Q: What does DFT (r2SCAN) give for a (0001)-oriented surface of hexagonal Y2O2(CN2) (yttrium oxycyanamide) (space group P63/mmc) (terminated by O over Y)?
A: The perpendicular relaxation of the outermost oxygen atoms away from the slab's central plane is 0.04 Å.

Q: What does DFT (r2SCAN) give for orthorhombic Fe2Sc3Ge7 (space group Cmmm)?
A: The mean atoms-in-molecules (AIM) charge on Sc is 1.57 e, the mean atoms-in-molecules (AIM) charge on Fe is -0.38 e and the mean atoms-in-molecules (AIM) charge on Ge is -0.56 e.

Q: What does BEEF-vdW give for tetragonal Al3Zr5 (space group I4/mcm) (-0.75% [001] uniaxial strain) (remark: doubtful: the average over energy may be far from the value at the Fermi level itself, and can even change the other way)?
A: The electronic DOS in a window of about ±0.4 eV centered on the Fermi energy is 1.113 states/eV per atom.

Q: What does r2SCAN+rVV10 shifted to the HSE06 gap give for monoclinic CeS2Br2 (space group C2/m)?
A: The calculated absorption threshold measured from the band-gap energy is 0.15 eV, the direct-transition absorption onset at α = 10 × 10⁴ cm⁻¹ is 2.07 eV and the ideal solar conversion efficiency of a 0.5 micron thick PV cell without phonon-assisted absorption is 23.9 %.

Q: What does r2SCAN with HSE06 band edges give for a vacancy on the strontium sublattice in hexagonal Sr3SbBO3 (space group P63/mmc) (2b site (0, 0, 0.25)) (remark: further charges may be stable)?
A: The zero-phonon line for electron capture in charge state -1 is 2.11 eV, the Franck–Condon relaxation energy on electron trapping by the -1 charge state is 0.41 eV, the mean phonon energy ħω for electron capture at q = -1 is 39 meV, the Huang–Rhys factor S (lower bound, electron capture, q = -1) is 10.4, the classical nonradiative multiphonon (NMP) barrier for electron capture in charge state -1 is 1.79 eV and the vertical emission energy for radiative electron capture by the -1 state is 1.70 eV.

Task: estimate the r2SCAN+U result for triclinic V3NiO8 (space group P1) (temp. 300 K).
Answer: κL 4.8 W/(m K), κ_lat without phonon-isotope scattering 4.8 W/(m K), κL at 100 nm grain size 3.4 W/(m K), phonon thermal diffusivity Dph 1.8 mm²/s, volumetric heat capacity at constant volume 2.66 MJ/(m³ K) and heat-capacity-weighted anharmonic linewidth (% of frequency) 3.3

Q: What does DFT (r2SCAN) give for rhombohedral Au4Mg2CaSr (space group R-3m)?
A: The free-carrier plasma energy without interband screening is 5.67 eV, the minimum unscreened plasma energy over polarizations is 3.87 eV, the lowest plasmon energy ħω_pl is 8.12 eV, the plasmonic quality factor −ε1/ε2 at 633 nm is 0.79, the solar energy absorption of an opaque layer is 31 % and the luminous transmittance of a 10 nm thick film is 38 %.

Task: estimate the DFT (r2SCAN) result for rhombohedral IrRaF6 (space group R-3).
Answer: conduction-band effective mass 43.00 mₑ